Computed values

Within r²SCAN, Pd2PtAg in Cmmm, orthorhombic is found to have an E_hull of 0.0 meV atom⁻¹, an E_coh of 4.25 eV atom⁻¹, a Fermi-level density of states of 1.02 per eV per atom, an unrenormalized Sommerfeld coefficient γ0 of 9.64 mJ/(mol K²), a calculated density of 13.87 g/cm3 and an energy of formation including the spin-orbit interaction of -0.067 eV atom⁻¹.

La4GeAsTe2 in P2/m, monoclinic was studied in r2SCAN+rVV10, where its E_hull equals 0.0 meV atom⁻¹, its E_coh equals 5.35 eV atom⁻¹, its Fermi-level density of states equals 0.30 per eV per atom, its unrenormalized Sommerfeld coefficient γ0 equals 5.68 mJ/(mol K²), its calculated density equals 6.22 g/cm3 and its energy of formation including the spin-orbit interaction equals -1.715 eV atom⁻¹.

Fe6GaAl5 in Cmmm, orthorhombic was studied in r²SCAN, where its E_hull equals 0.0 meV atom⁻¹, its E_coh equals 4.30 eV atom⁻¹, its Fermi-level density of states equals 0.22 per eV per atom, its unrenormalized Sommerfeld coefficient γ0 equals 6.1 mJ/(mol K²) and its calculated density equals 5.84 g/cm3.

Within r²SCAN, Sc3ZrPd2 in P4/mmm, tetragonal is found to have an E_hull of 48 meV atom⁻¹, an E_coh of 4.91 eV atom⁻¹, a Fermi-level density of states of 0.93 per eV per atom, an unrenormalized Sommerfeld coefficient γ0 of 13.20 mJ/(mol K²) and a calculated density of 6.15 g/cm3.

PtCrO2 in R-3m, rhombohedral was studied in r2SCAN+U, where its E_hull equals 0.0 meV atom⁻¹, its Fermi-level density of states equals 0.10 per eV per atom, its unrenormalized Sommerfeld coefficient γ0 equals 0.96 mJ/(mol K²), its calculated density equals 10.38 g/cm3 and its energy of formation including the spin-orbit interaction equals -1.647 eV atom⁻¹.

PdPt7Bi2P2 in I4/mmm was studied in r²SCAN, where its E_hull equals 24 meV atom⁻¹, its E_coh equals 4.94 eV atom⁻¹, its Fermi-level density of states equals 0.52 per eV per atom, its unrenormalized Sommerfeld coefficient γ0 equals 14.9 mJ/(mol K²), its calculated density equals 14.37 g/cm3 and its energy of formation including the spin-orbit interaction equals -0.294 eV atom⁻¹.

Within r²SCAN, Gd3Ni2Hg2 in Cmmm, orthorhombic is found to have an E_hull of 12 meV atom⁻¹, an E_coh of 3.64 eV atom⁻¹, a Fermi-level density of states of 0.62 per eV per atom, an unrenormalized Sommerfeld coefficient γ0 of 10.29 mJ/(mol K²), a calculated density of 10.64 g/cm3 and an energy of formation including the spin-orbit interaction of -0.497 eV atom⁻¹.

CaYRh2Zn in Imm2, orthorhombic was studied in r²SCAN, where its E_hull equals 0.0 meV atom⁻¹, its E_coh equals 4.37 eV atom⁻¹, its Fermi-level density of states equals 0.44 per eV per atom, its unrenormalized Sommerfeld coefficient γ0 equals 5.15 mJ/(mol K²) and its calculated density equals 6.71 g/cm3.

Within r²SCAN, ZrCo2RuB in P4/mmm, tetragonal is found to have an E_hull of 116 meV atom⁻¹, an E_coh of 5.90 eV atom⁻¹, a Fermi-level density of states of 0.38 per eV per atom, an unrenormalized Sommerfeld coefficient γ0 of 4.50 mJ/(mol K²) and a calculated density of 8.62 g/cm3.

YCu4Ga6 in P-6m2, hexagonal was studied in r²SCAN, where its E_hull equals 83 meV atom⁻¹, its E_coh equals 3.57 eV atom⁻¹, its Fermi-level density of states equals 0.32 per eV per atom, its unrenormalized Sommerfeld coefficient γ0 equals 8.2 mJ/(mol K²) and its calculated density equals 7.43 g/cm3.

Within r²SCAN, Fe3Pt6Cu in P21/m is found to have an E_hull of 39 meV atom⁻¹, an E_coh of 5.48 eV atom⁻¹, a Fermi-level density of states of 0.61 per eV per atom, an unrenormalized Sommerfeld coefficient γ0 of 14.5 mJ/(mol K²), a calculated density of 16.4 g/cm3 and an energy of formation including the spin-orbit interaction of -0.262 eV atom⁻¹.

TiVMoMn in P4mm, tetragonal was studied in r²SCAN, where its E_hull equals 74 meV atom⁻¹, its E_coh equals 4.65 eV atom⁻¹, its Fermi-level density of states equals 1.16 per eV per atom, its unrenormalized Sommerfeld coefficient γ0 equals 10.96 mJ/(mol K²) and its calculated density equals 7.04 g/cm3.

Mg2Pd5ZnB2 in P4/mbm, tetragonal was studied in r²SCAN, where its E_hull equals 78 meV atom⁻¹, its E_coh equals 4.24 eV atom⁻¹, its Fermi-level density of states equals 0.42 per eV per atom, its unrenormalized Sommerfeld coefficient γ0 equals 10.0 mJ/(mol K²) and its calculated density equals 8.27 g/cm3.

Y6ZnSe2S3 in C2/m, monoclinic was studied in r²SCAN, where its E_hull equals 10 meV atom⁻¹, its E_coh equals 5.23 eV atom⁻¹, its Fermi-level density of states equals 0.34 per eV per atom, its unrenormalized Sommerfeld coefficient γ0 equals 9.7 mJ/(mol K²) and its calculated density equals 5.18 g/cm3.

Within r²SCAN, Sc2GaAs in Cmcm, orthorhombic is found to have an E_hull of 8 meV atom⁻¹, an E_coh of 4.57 eV atom⁻¹, a Fermi-level density of states of 0.43 per eV per atom, an unrenormalized Sommerfeld coefficient γ0 of 4.08 mJ/(mol K²) and a calculated density of 4.78 g/cm3.

Within r²SCAN, Rb2K3TeO6 in C2/m is found to have an E_hull of 81 meV atom⁻¹, an E_coh of 3.40 eV atom⁻¹, a Fermi-level density of states of 0.80 per eV per atom, an unrenormalized Sommerfeld coefficient γ0 of 22.7 mJ/(mol K²), a calculated density of 3.77 g/cm3 and an energy of formation including the spin-orbit interaction of -1.443 eV atom⁻¹.

Within r²SCAN, LaAl12O19 in P6_3mc, hexagonal is found to have an E_hull of 68 meV atom⁻¹, an E_coh of 6.41 eV atom⁻¹, a Fermi-level density of states of 0.11 per eV per atom, an unrenormalized Sommerfeld coefficient γ0 of 8.0 mJ/(mol K²) and a calculated density of 4.26 g/cm3.

Within r²SCAN, Ni14PdCu in Amm2, orthorhombic is found to have an E_hull of 58 meV atom⁻¹, an E_coh of 4.53 eV atom⁻¹, a Fermi-level density of states of 1.13 per eV per atom, an unrenormalized Sommerfeld coefficient γ0 of 42.6 mJ/(mol K²) and a calculated density of 9.40 g/cm3.

Within r²SCAN, MgNbGa2 in P4/mmm, tetragonal is found to have an E_hull of 98 meV atom⁻¹, an E_coh of 3.66 eV atom⁻¹, a Fermi-level density of states of 0.43 per eV per atom, an unrenormalized Sommerfeld coefficient γ0 of 4.08 mJ/(mol K²) and a calculated density of 6.48 g/cm3.

TiTaCrCo in F-43m, cubic was studied in r²SCAN, where its E_hull equals 115 meV atom⁻¹, its E_coh equals 5.30 eV atom⁻¹, its Fermi-level density of states equals 0.37 per eV per atom, its unrenormalized Sommerfeld coefficient γ0 equals 3.44 mJ/(mol K²), its calculated density equals 10.21 g/cm3 and its energy of formation including the spin-orbit interaction equals -0.097 eV atom⁻¹.

Within r²SCAN, YAl2Sn in P4/mmm, tetragonal is found to have an E_hull of 94 meV atom⁻¹, an E_coh of 4.02 eV atom⁻¹, a Fermi-level density of states of 0.48 per eV per atom, an unrenormalized Sommerfeld coefficient γ0 of 4.52 mJ/(mol K²), a calculated density of 5.09 g/cm3 and an energy of formation including the spin-orbit interaction of -0.379 eV atom⁻¹.

Ga2AlSn in R-3m, rhombohedral was studied in r²SCAN, where its E_hull equals 130 meV atom⁻¹, its E_coh equals 3.00 eV atom⁻¹, its Fermi-level density of states equals 0.40 per eV per atom, its unrenormalized Sommerfeld coefficient γ0 equals 3.72 mJ/(mol K²), its calculated density equals 5.89 g/cm3 and its energy of formation including the spin-orbit interaction equals 0.131 eV atom⁻¹.

Within r²SCAN, CaAu3 in P6_3/mmc, hexagonal is found to have an E_hull of 46 meV atom⁻¹, an E_coh of 3.66 eV atom⁻¹, a Fermi-level density of states of 0.34 per eV per atom, an unrenormalized Sommerfeld coefficient γ0 of 3.20 mJ/(mol K²), a calculated density of 13.25 g/cm3 and an energy of formation including the spin-orbit interaction of -0.561 eV atom⁻¹.

Within r²SCAN, HfPdGa in P63/mmc is found to have an E_hull of 54 meV atom⁻¹, an E_coh of 5.13 eV atom⁻¹, a Fermi-level density of states of 0.41 per eV per atom, an unrenormalized Sommerfeld coefficient γ0 of 2.91 mJ/(mol K²), a calculated density of 11.69 g/cm3 and an energy of formation including the spin-orbit interaction of -0.697 eV atom⁻¹.

Within r²SCAN, RbPdPu2S4 in Cmcm, orthorhombic is found to have an E_hull of 26 meV atom⁻¹, an E_coh of 4.60 eV atom⁻¹, a Fermi-level density of states of 0.57 per eV per atom, an unrenormalized Sommerfeld coefficient γ0 of 10.80 mJ/(mol K²), a calculated density of 6.81 g/cm3 and an energy of formation including the spin-orbit interaction of -1.690 eV atom⁻¹.

Ca3Ni8Ag in R3m was studied in r²SCAN, where its E_hull equals 56 meV atom⁻¹, its E_coh equals 3.94 eV atom⁻¹, its Fermi-level density of states equals 0.67 per eV per atom, its unrenormalized Sommerfeld coefficient γ0 equals 19.0 mJ/(mol K²) and its calculated density equals 6.69 g/cm3.

Within r²SCAN, Sc4P2Se in R-3m is found to have an E_hull of 71 meV atom⁻¹, an E_coh of 5.13 eV atom⁻¹, a Fermi-level density of states of 0.48 per eV per atom, an unrenormalized Sommerfeld coefficient γ0 of 7.98 mJ/(mol K²) and a calculated density of 3.65 g/cm3.

Sr2AgZn4Si3 in P-4m2, tetragonal was studied in r²SCAN, where its E_hull equals 48 meV atom⁻¹, its E_coh equals 2.95 eV atom⁻¹, its Fermi-level density of states equals 0.30 per eV per atom, its unrenormalized Sommerfeld coefficient γ0 equals 7.1 mJ/(mol K²) and its calculated density equals 5.38 g/cm3.

Within r²SCAN, Ni5Si in C2/m, monoclinic is found to have an E_hull of 38 meV atom⁻¹, an E_coh of 4.91 eV atom⁻¹, a Fermi-level density of states of 0.86 per eV per atom, an unrenormalized Sommerfeld coefficient γ0 of 12.18 mJ/(mol K²) and a calculated density of 8.52 g/cm3.

Within r²SCAN, YRu4Sb12 in Im-3 is found to have an E_hull of 38 meV atom⁻¹, an E_coh of 3.85 eV atom⁻¹, a Fermi-level density of states of 0.56 per eV per atom, an unrenormalized Sommerfeld coefficient γ0 of 22.4 mJ/(mol K²), a calculated density of 8.01 g/cm3 and an energy of formation including the spin-orbit interaction of -0.327 eV atom⁻¹.

RhPd2Be3 in P4/mmm, tetragonal was studied in r²SCAN, where its E_hull equals 0.0 meV atom⁻¹, its E_coh equals 4.83 eV atom⁻¹, its Fermi-level density of states equals 0.13 per eV per atom, its unrenormalized Sommerfeld coefficient γ0 equals 1.86 mJ/(mol K²) and its calculated density equals 8.69 g/cm3.

NiPdCu2 in P4/mmm was studied in r²SCAN, where its E_hull equals 88 meV atom⁻¹, its E_coh equals 4.13 eV atom⁻¹, its Fermi-level density of states equals 0.63 per eV per atom, its unrenormalized Sommerfeld coefficient γ0 equals 5.92 mJ/(mol K²) and its calculated density equals 9.95 g/cm3.